Simulation summary

r²SCAN+U gives K2LaPu3O12 (C2/m) a Bader volume averaged over K sites of 22.1 Å³, a Bader volume averaged over La sites of 18.4 Å³, a Bader volume averaged over Pu sites of 14.1 Å³ and a Bader volume averaged over O sites of 16.0 Å³. r2SCAN predicts that Zr2CSb (R-3m) has an E_f of -0.87 eV per atom. r2SCAN gives Ca8Zn2Ga (C2/m) a mean atomic volume of 31.7 Å³/atom. HSE06 + SOC gives valence-band holes in C5H6BiCl4N (Cc) a Seebeck coefficient at 900 K and a carrier concentration of 1e+18 cm⁻³ of 726 uV/K, a Seebeck coefficient at 900 K and a carrier concentration of 1e+19 cm⁻³ of 527 uV/K, a Seebeck coefficient at 900 K and a carrier concentration of 1e+20 cm⁻³ of 330 uV/K and a Seebeck coefficient at 900 K and a carrier concentration of 1e+21 cm⁻³ of 137 uV/K.